Computed values

| Compound | Space group | Theory | Result |
|---|---|---|---|
| Hg3Zn2S5 | No. 160 | PBEsol | cell volume V (hexagonal axes) 686.4 Å³; number of atoms in the cell 30; volume per atom 22.88 Å³ |
| GaAlP2 | Pmn21 | PBEsol | cell volume V 162.3 Å³; number of formula units Z 2; volume per atom 20.29 Å³ |
| CoPdAg2In | P3m1 | PBEsol | cell volume V (Z = 1) 87.51 Å³ |
| Ir2NiSi6 | No. 164 | r2SCAN | volume of the unit cell (Z = 1) 130.9 Å³; volume per atom 14.54 Å³ |
| cubic KNbO3 | - | r2SCAN+D4 | unit cell volume (5 atoms) 63.55 Å³ |
| Ca4P2O | I4/mmm | r2SCAN | volume of the unit cell (Z = 2) 304.6 Å³ |
| TlCuF3 | No. 140 | SevenNet-l3i5 (machine-learned potential) | unit cell volume (Z = 4) 300.5 Å³ |
| MgZnIn2F6 | No. 225 | LDA | conventional cell volume 515.7 Å³; number of formula units Z 4 |
| Mg2PBr | No. 156 | PBE+D3+SOC | unit cell volume 92.81 Å³; number of formula units Z 1 |
| rocksalt CsCl | No. 225 | PBEsol | conventional cell volume (Z = 4) 328.7 Å³ |
| Ca2TeSe | No. 129 | r2SCAN+rVV10 | volume of the unit cell (8 atoms) 231.7 Å³ |
| Mo4S3Se2Te3 | No. 156 | r2SCAN+rVV10 | unit cell volume 256.2 Å³; number of atoms in the cell 12 |